Computed values

According to r²SCAN, Zn interstitial migration in β-Si$_{3}$N$_{4}$ (net charge 0) (remark: this method missed its lab check) has a barrier height for migration in the [0 0 1] direction of 0.03 eV.
At the r²SCAN level, K migration by the interstitial mechanism in CdTe (zinc-blende, charge +1) (remark: this method missed its lab check) shows a migration energy barrier for 3D percolation of 0.97 eV.
According to RPA+ on HSE06's orbitals, Ni interstitial migration in zircon-type ZrSiO$_{4}$ (doubly positive, unpaired electrons: 2) (remark: this method missed its lab check) has a barrier height for migration in the [0 0 1] direction of 0.76 eV.
According to r2SCAN on a learned potential's paths, Zn interstitial migration in clinopyroxene ZnSiO$_{3}$ in #15 (ion charge: 2, path: the easiest) has a migration barrier of 0.78 eV.
At the r²SCAN level, O migration by the vacancy mechanism in HfO2 (monoclinic, charge +2) (remark: not checked against measurements) shows an E$_{m}$ (second-shortest jump, 2.57 Å) of 0.96 eV.
At the HSE06 level, Ga interstitial migration in tetragonal SrTiO$_{3}$ (triply positive) (remark: this method missed its lab check) shows a migration energy barrier for 3D percolation of 0.40 eV.
According to r²SCAN, Zn migration by the vacancy mechanism in La2O3 in P-3m1 (hexagonal, on La's site, paired with a vacancy of La, charge -4) (remark: The guest and the vacancy have formal charges of one sign, so they may repel, and be kept together only by the definition) has a ΔE$_{m}$ for migration in the (0 0 1) plane of 1.36 eV, a highest solute-jump saddle-point energy E$_{sp}$ of 0.71 eV and an upper limit on E$_{mig}$ for 3D diffusion of 1.53 eV.
According to HSE06, H interstitial migration in orthorhombic YF$_{3}$ in #62 (singly positive) has a ΔE$_{m}$ for migration in the (0 1 0) plane of 0.41 eV.